{"compound": "hexagonal lanthanum(III) oxide", "space_group": "P-3m1", "system": "defect pair of Ge replacing La and the La vacancy (Ge_La–V_La)", "method": "r2SCAN", "remark": "the host may rearrange around Ge_La–v_La(0); Ge_La–v_La can rearrange into a lower defect", "(0/2−) thermodynamic transition level above the valence band edge [eV]": 0.53}
{"compound": "Hg4Se4TeZn", "space_group": "I-4m2", "method": "PBEsol", "lowest ω_opt(Γ) (< 0 if imaginary) [1/cm]": 13.46}
{"compound": "strontium cyanate", "space_group": "R3c", "system": "N vacancy (V_N), Wyckoff site 18b, x = 0.04, y = 0.13, z = 0.38", "method": "r2SCAN with HSE06 band edges", "unpaired-electron count n_unp at a net charge of +1": 0.00, "unpaired-electron count n_unp at a net charge of 0": 1, "unpaired-electron count n_unp at a net charge of -1": 0.00}
{"compound": "Sc1.5Ti1.5InN", "space_group": "Pm-3m", "system": "random alloy", "method": "r2SCAN", "mean nearest-neighbor Sc–N bond distance [Å]": 2.19, "mean nearest-neighbor Ti–N bond distance [Å]": 2.13}